DFT results

HSE06+BSE gives SrThCl6 [R-3] (+2.25% shear strain between [11-20] and [0001]) (remark: doubtful: the k-points may have missed a band edge, or a crossing of bands) an energy of the lowest optically active exciton of 4.916 eV and a 589 nm refractive index with excitonic contributions included of 1.803.

hybrid DFT (HSE06) gives Mn3Sn2Al [Cmmm] (remark: not the ground state) a wavenumber of the lowest-lying optical phonon at the Brillouin zone centre (negative if imaginary) of 64.73 1/cm.